DFT results

crystal  space group  method  result
NbV3  P4/nmm  SevenNet-l3i5 (machine-learned potential)  unit cell volume (Z = 2) 115.5 Å³
Lu2ZnTiO6  P21/c  r2SCANh  unit cell volume (20 atoms) 219.8 Å³
HfVN2  P-6m2  PBEsol  unit cell volume (Z = 1) 39.57 Å³; volume per atom 9.893 Å³
AgPuF6  R-3  r2SCAN  unit cell volume (hexagonal axes, 24 atoms) 442.3 Å³; volume per atom 18.43 Å³
VPt2Ag  P4/mmm  PET-OMat-S (machine-learned potential)  unit cell volume (Z = 1) 61.62 Å³; volume per atom 15.41 Å³
CaC2-type GdC2  -  optB88-vdW  unit cell volume (Z = 2) 87.30 Å³; volume per atom 14.55 Å³
Sc2GaTiO6  Pna21  r2SCAN+U  unit cell volume 464.8 Å³; number of atoms in the cell 40
CdCuTeF  P4/nmm  PBEsol+D3(BJ)  unit cell volume (Z = 2) 134.8 Å³
Ti3Mo3RhCu  R3  N12  unit cell volume (hexagonal axes) 356.5 Å³; number of formula units Z 3; volume per atom 14.86 Å³
C15 ZrZn2  Fd-3m  LAK  unit cell volume (Z = 8) 418.1 Å³; volume per atom 17.42 Å³
IrCu5Al4  C2/m  PBEsol  unit cell volume (20 atoms) 272.2 Å³
C3H3O3N3  C2/c  r2SCAN+rVV10  unit cell volume (Z = 4) 456.5 Å³